Computed values

Compound, Space group, Case, expt., Method, Remark, Result
Ga1 Mn1 V4, P4/mmm, -, -, r²SCAN, -, highest spin moment in any atom-centred sphere 3.13 μB
SbO(AsO4), P212121, W on Sb's site, -, r2SCAN with HSE06 band edges, further charges may be stable, emission FWHM at 300 K for hole capture in charge state 0 0.66 eV
Cr(110)/Li2O(110), -, -, -, r2SCAN+rVV10, -, interfacial spacing d 2.10 Å
monoclinic Ni3Sn4(001) on a tetragonal Cu2HgSiTe4(001) substrate, -, -, -, r2SCAN+rVV10, -, shortest distance across the interface 2.52 Å; interface dipole Δ 0.153 eV
Al4 Eu1 O12 Pr3, C2, -, -, r²SCAN, -, mean atomic volume 10.7 A^3/atom
F6 Rb2 Tl2 Zn1, C2/m, -, -, r²SCAN, -, E_above_hull 83 meV per atom; cohesive energy (E_coh) 3.55 eV atom⁻¹; ρ_calc 5.48 g/cm³; ΔHf (incl. SOC) -2.387 eV atom⁻¹
Ag5 Ga1 Zn6, Immm, -, -, r²SCAN, -, electric field gradient Vzz at Ga -1.73 ×10²¹ V/m²; EFG asymmetry (Ga) 0.67; modulus of the gallium nuclear quadrupole coupling e²Qq/h 7.17 MHz; frequency of the uppermost Ga NQR line 3.84 MHz
Ca2 N2 O11 Ti6, Cm, -, -, r²SCAN, -, E_form -3.03 eV atom⁻¹
Co1 Cu1 Ge2 Sr1, I-4m2, -, -, r²SCAN, -, electric field gradient Vzz at Sr -0.98 ×10²¹ V/m²; EFG asymmetry (Sr) 0.13; modulus of the strontium nuclear quadrupole coupling e²Qq/h 7.25 MHz; frequency of the uppermost Sr NQR line 1.21 MHz; electric field gradient Vzz at Co -5.65 ×10²¹ V/m²; EFG asymmetry (Co) 0.06
Be1 Cd1 S2, Pna21, S-on-Cd antisite, -, DD-RSH-CAM, -, ε(1+/2+) − Ev 0.27 eV; Ec − ε(1+/2+) 3.88 eV; ε(0/1+) − Ev 1.34 eV; Ec − ε(0/1+) 2.81 eV; ε(1−/0) − Ev 2.18 eV; Ec − ε(1−/0) 1.97 eV
As1 Cs3 Cu1 Rb2 Sb1, R3m, -, -, evGW@r2SCAN, -, "theoretical direct gap Eg,dir 2.309 eV"
Hf2 Mn1 Nb1, P4/mmm, -, -, r²SCAN, -, mean net atomic charge of Hf from Bader analysis 0.73 e; mean net atomic charge of Nb from Bader analysis -0.69 e; mean net atomic charge of Mn from Bader analysis -0.77 e
RbLiTlBi, R3m, -, -, r2SCAN+rVV10, -, electric field gradient Vzz at Rb -1.10 ×10²¹ V/m²; EFG asymmetry (Rb) 0.00; modulus of the rubidium nuclear quadrupole coupling e²Qq/h 3.55 MHz; frequency of the uppermost Rb NQR line 1.77 MHz; electric field gradient Vzz at Li 0.186 ×10²¹ V/m²; EFG asymmetry (Li) 0.00
CdO, Fm-3m, -, "bulk modulus = 148 GPa (halite, static compression)", SevenNet-l3i5 (machine-learned potential), -, bulk modulus 127 GPa
Ag1 Au2 In2 Mg1 Y3, Amm2, -, -, r²SCAN, -, CIELAB lightness L* 78; CIELAB a* 2; colour coordinate b* 2; chroma C* 3
Hf3 In1 P1, Cmcm, -, -, r²SCAN, -, E_form -0.68 eV atom⁻¹
Ca2BN2Cl, Pnma, -, -, r²SCAN, -, elastic modulus c11 102 GPa; elastic modulus c12 40.0 GPa; elastic modulus c13 60.2 GPa; elastic modulus c22 99.4 GPa; elastic modulus c23 44.0 GPa; elastic modulus c33 115 GPa
La2PdAl, P4/mmm, -, -, GGA-PBEsol, -, theoretical band gap 0.00 eV
Al5 As3 S3, Pmm2, -, -, r²SCAN, -, highest lattice vibrational frequency 552 cm-1; maximum ωLO(Γ) 551 cm-1; mean phonon frequency 258 cm-1; Debye temperature from the mean phonon frequency 495 K; largest gap in the phonon spectrum 40 cm-1; E_ZPE 48.0 meV per atom
TiGe3N4O2, P1, -, -, GGA-PBEsol, -, average electronic part of the relative permittivity 4.548; isotropically averaged refractive index n(λ → ∞) 2.132
Cs3 F7 Ir1, P4/mbm, -, -, r2SCAN shifted to the HSE06 gap, -, long-wavelength index of refraction 1.57; high-frequency dielectric constant 2.46; n(589 nm) 1.59; birefringence in the long-wavelength limit 0.002; double refraction for 589 nm light 0.002; photon energy at which the direct absorption coefficient reaches 1 μm⁻¹ 5.29 eV
Mg7 Sr3 Zn2, R-3m, -, -, r²SCAN, -, ε2 at 3 eV excluding the intraband (Drude) term 6.5; ε2 at 5 eV excluding the intraband (Drude) term 1.9
Li2AlIrO4, P2/m, +1% biaxial strain in the (100) plane, -, GGA-PBEsol, -, minimum optical phonon frequency ω_min at the Γ point (imaginary modes negative) 129.0 cm-1; average electronic part of the relative permittivity 4.573; isotropically averaged refractive index n(λ → ∞) 2.138
bcc Nb(110)/CsCl-type TlCl(110), -, -, -, r2SCAN+rVV10 with HSE06 band edges, this method failed a lab check: a barrier's change between two metals on one substrate, Schottky barrier Φp 1.89 eV
BaSn(PO4)2, C2/m, -, -, "r2SCAN, harmonic", -, "lowest zone-center optical phonon frequency from r2SCAN (imaginary modes shown as negative) 55 cm-1; frequency of the top phonon branch at Γ at the r2SCAN level, ignoring LO-TO splitting 1187 cm-1; softest cell-doubling zone-boundary phonon in r2SCAN (imaginary frequencies given as negative) -8 cm-1; highest lattice vibrational frequency from the r2SCAN meta-GGA 1201 cm-1"
As1 Fe2 O4 Zn1, C2/c, -, -, r2SCAN+U, -, highest spin moment in any atom-centred sphere 3.42 μB; mean spin splitting ⟨ΔEs⟩ of the filled bands (topmost 1 eV) 0.042 eV; avg. spin splitting (CBM to CBM + 1 eV) 0.045 eV; stabilization energy of the best altermagnetic state over the best competing magnetic state -1.3 meV per magnetic atom
Ag2 N1 Sr4, I4/mmm, -, -, r²SCAN, -, maximum ρλ over the transport axes 35.0 ×10⁻¹⁶ Ω m²
Ba4 Ir3 O10, P21/c, -, -, r²SCAN, -, "root-mean-square displacement of oxygen atoms along a at 298 K 0.093 Å; O rms displacement from equilibrium along b, ⟨u_b²⟩^(1/2), at 298 K 0.102 Å; u_rms of O along c at 298 K 0.094 Å"
ordered KCaSb0.5P0.5, P4mm, -, -, r2SCAN+rVV10, -, mean atoms-in-molecules (AIM) basin volume for K 26.4 Å3; mean atoms-in-molecules (AIM) basin volume for Ca 16.0 Å3; mean atoms-in-molecules (AIM) basin volume for Sb 66.2 Å3; mean atoms-in-molecules (AIM) basin volume for P 56.2 Å3
Bi1 K1 P2 S6, P21, -, -, r²SCAN, -, P–S nearest-neighbor distance 1.97 Å; Bi–S nearest-neighbor distance 2.73 Å; K–S nearest-neighbor distance 3.24 Å
ordered In0.4Al0.6P0.8Sb0.2, R3m, -, -, r²SCAN, -, minimum optical phonon frequency ω_min at the Γ point (imaginary modes negative) 43.81 cm-1
Ca2Ag, I4/mcm, -, -, SG4, -, "near-Fermi-level density of states (DOS, window half-width ≈ 0.4 eV) 0.778 states/eV per atom"